crystal & functional & remark & theoretical band gap E$_g$ including band-tail states [eV] \\
\hline
SiO$_2$–Sc$_2$O$_3$–Y$_2$O$_3$–Al$_2$O$_3$ glass (52.9 mol% SiO$_2$, 19.9 mol% Sc$_2$O$_3$, 14.7 mol% Y$_2$O$_3$, 12.5 mol% Al$_2$O$_3$) & HSE06 & a learned potential made the glass & 5.596 \\
Si$_{0.82}$Ta$_{0.18}$O$_{1.13}$N$_{0.64}$ glass & HSE06 & a learned potential made the glass & 3.120 \\